Computed values

- Fe<sub>9</sub>Al<sub>2</sub>Pt in P-3m1, no. 164: MACE-MPA-0 (machine-learned potential) elastic modulus C<sub>44</sub> 43.23 GPa, Poisson's ratio (Hill) 0.360, longitudinal sound velocity v<sub>l</sub> (polycrystalline) 5.054 km/s, S-wave velocity of the polycrystalline material 2.363 km/s, Debye temperature from elastic wave velocities 343.0 K
- LaZnSbS in R-3m, no. 166, Te<sub>Sb</sub>, 1 in 8: DFT-r2SCAN substitution energy E<sub>sub</sub> -0.37 eV
- Sr<sub>2</sub>Pt<sub>4</sub>AgSi<sub>3</sub> in P-4m2, no. 115: DFT-r2SCAN elastic modulus c<sub>11</sub> 155 GPa, elastic modulus c<sub>12</sub> 92.2 GPa, elastic modulus c<sub>13</sub> 115 GPa, elastic modulus c<sub>33</sub> 161 GPa, elastic modulus c<sub>44</sub> 32.3 GPa, elastic modulus c<sub>66</sub> 14.1 GPa
- MgCu4Sb in F-43m: DFT-r2SCAN ρ<sub>calc</sub> 7.58 g cm⁻³, decomposition energy (negative if stable) 122 meV atom⁻¹, cohesive energy 3.35 eV per atom, total density of states (TDOS) at E<sub>F</sub> 0.33 per eV per atom